[r²SCAN] Sr4PbTi3O12 (No. 8): magnetic moment = 0.00 μ_B/atom
[MS-PBEl] LaEu2Al6Ge6 (No. 162): magnetic moment = 0.94 μ_B/atom
[GGA-PBEsol] ThP (No. 225): magnetic moment = 0.00 μ_B/atom
[r²SCAN] Ir5Ge7 (I4mm): magnetic moment = 0.00 μ_B/atom
[r²SCAN] Mn2TiO6 (P-31m): magnetic moment = 0.00 μ_B/atom
[r²SCAN+U] CsIn2CrF6 (No. 58): magnetic moment = 0.30 μ_B/atom
[GGA-PBEsol] CsCoS2 (No. 71): magnetic moment = 0.14 μ_B/atom
[r²SCAN] Cs2YReN4 (P21/m): magnetic moment = 0.00 μ_B/atom
[r²SCAN] La4ZrSn3 (No. 140): magnetic moment = 0.29 μ_B/atom
[r²SCAN] NiAu2 (No. 12), at 16 GPa: magnetic moment = 0.17 μ_B/atom
[r²SCAN] Ti4NbN3 (No. 63): magnetic moment = 0.00 μ_B/atom
[r²SCAN+U+rVV10] CoRh2F11 (No. 45): magnetic moment = 0.43 μ_B/atom
[r²SCANh] Zn20BeS20 (P1): magnetic moment = 0.00 μ_B/atom
[r²SCAN] ZrSn2O6 (No. 65): magnetic moment = 0.00 μ_B/atom
[r²SCAN] Mn2Co4AlSn (No. 166): magnetic moment = 1.18 μ_B/atom
[r²SCAN] ordered Mn5Ge1.5Si1.5 (No. 189): magnetic moment = 1.82 μ_B/atom
[r²SCAN] K2PtAs2 (Cmcm): magnetic moment = 0.00 μ_B/atom
[r²SCAN] FrFeF6 (No. 148), on the lattice of FrOsF6: magnetic moment = 0.38 μ_B/atom
[GGA-PBEsol] FeB-type MnB (Pnma), +2% biaxial strain in the (100) plane, other dimensions held: magnetic moment = 0.91 μ_B/atom; vs measured: unstrained MnB (Pnma): saturation moment per atom 0.96 μB (extrapolated to 0 K)
[r²SCAN] ScBeSi (P4/nmm): magnetic moment = 0.00 μ_B/atom
[r²SCAN] YGa (No. 63): magnetic moment = 0.12 μ_B/atom
[r²SCAN] Nb2MoB6 (No. 166): magnetic moment = 0.00 μ_B/atom
[r²SCAN] MgGa2SnN4 (Pmn21): magnetic moment = 0.00 μ_B/atom
[r²SCAN+U] Am2Ti3O8 (No. 12): magnetic moment = 1.08 μ_B/atom
[HSE] Ag2AlBSe4 (I-4): magnetic moment = 0.00 μ_B/atom
[r²SCAN] ordered Fe5Ga0.5Al2.5 (No. 97): magnetic moment = 1.49 μ_B/atom
[r²SCAN+U] NaV2O4 (Pmmn): magnetic moment = 0.43 μ_B/atom
[r²SCAN] Y4Rh (No. 87): magnetic moment = 0.00 μ_B/atom
[AM05] Ti2CrCoPt2Al2 (No. 47), +1.5% uniaxial strain along [100]: magnetic moment = 0.05 μ_B/atom
[r²SCAN] Ti2Cr4C3As3 (No. 15): magnetic moment = 0.00 μ_B/atom
[r²SCAN] LaBiHf2O7 (P3121): magnetic moment = 0.00 μ_B/atom
[r²SCAN] MgHfZn2 (No. 63): magnetic moment = 0.00 μ_B/atom